Calculated properties

When CdMnO3 in I4/mcm is calculated with DFT-r2SCAN (remark: not the ground state), the magnetic moment is 3.00 μB per formula unit.

When Mg₄MnPd₅ in P4/mmm is calculated with DFT-PBEsol (remark: not the ground state), the magnetic moment is 4.31 μB per formula unit.

We ran DFT-PBEsol on Mg₂ScMoO₆ in C2/m (remark: another spin order may be lower) and found that its magnetic moment is 0.99 μB per formula unit.

We ran DFT-r2SCAN on RbNbBr₃ in P6₃/mmc and found that its magnetic moment is 0.00 μB per formula unit.

We ran DFT-HSE06 on In₂VCS in P6̄m2 (remark: another spin order may be lower) and found that its magnetic moment is 1.02 μB per formula unit.

We ran DFT-PBE on Cr₃AlB₄ in Pmmm and found that its magnetic moment is 0.00 μB per formula unit.

We ran r²SCAN+rVV10 on NiAs-type TiS and found that its magnetic moment is 0.00 μB per formula unit.

We ran DFT-r2SCAN on tetragonal CaTiO₃ and found that its magnetic moment is 0.00 μB per formula unit.

We ran DFT-r2SCAN on NaAgFe₂O₃ in P2₁2₁2₁ and found that its magnetic moment is 0.00 μB per formula unit.

We ran DFT (LDA) on MnPtS₄ in C2/m (remark: other calculations of this phase find no net moment) and found that its magnetic moment is 2.94 μB per formula unit.

We ran DFT-r2SCAN on Hf2Ir5Si3 in Cmc21 and found that its magnetic moment is 0.00 μB per formula unit.

We ran DFT-r2SCAN on Na2MnNiF7 in Imma (remark: another spin order may be lower) and found that its magnetic moment is 2.00 μB per formula unit.